Simulation summary

Q: What does revPBE give for rhombohedral WNb2Zr2C5 (space group R-3m)?
A: The conventional cell volume (hexagonal axes) is 356.6 Å³ and the number of atoms in the cell is 30.